When a neutral As_Se center (site 1 of 2) in a sheet of As₂Se₃ (30-atom host supercell) is calculated with GGA-PBEsol, the thickness between the outermost atoms is 3.094 Å, the average outward displacement of the defect's nearest neighbors is 0.020 Å and the largest host-atom relaxation distance is 0.167 Å.

We ran GGA-PBEsol on Ga substituting for Ge in a sheet of GeTe (12.5% Ga) and found that its thickness between the outermost atoms is 3.208 Å, its average distance from the impurity site to the 5 nearest atoms is 2.914 Å and its per-atom area change ΔA/A0 is -2.578 %.